compound & symmetry & case & method & result \\
\hline
Y(CN$_{2}$)F & P2$_{1}$/m & at 300 K & r2SCAN meta-GGA & force from third-order IFCs as % of that from second-order IFCs at classical thermal displacements 14; percent 4-phonon contribution to τ⁻¹ of heat-carrying phonons 7; wave-like tunneling share of κ$_{L}$ in percent 5 \\
Pr2O3 & Ia-3 & at 600 K & r2SCAN meta-GGA & lattice thermal conductivity 4.6 W/mK; k$_{L}$ (no isotope scattering) 4.7 W/mK; phonon thermal conductivity for a grain size of 100 nm 3.1 W/mK; phonon thermal diffusivity D$_{ph}$ 2.1 mm²/s; isochoric heat capacity per unit volume 2.22 MJ/(m³ K); heat-capacity-weighted anharmonic linewidth (% of frequency) 3.8 \\